Computed values

| crystal | symmetry | method | volume [Å³ per atom] |
|---|---|---|---|
| CaCoOS | No. 36 | DFT-r2SCAN | 16.6 |
| CoHf3 | No. 63 | DFT-r2SCAN | 19.2 |
| Ag3GaO8P2 | No. 12 | DFT-r2SCAN | 11.8 |
| Nb2TiZn6 | No. 191 | DFT-r2SCAN | 15.1 |